We ran r²SCAN shifted to the HSE06 gap on rhombohedral K2LaNb6Cl18 (R-3, no. 148) and found that its n⊥c (λ = 589 nm) is 1.06 and its refractive index at 589 nm for light polarized along c is 4.00.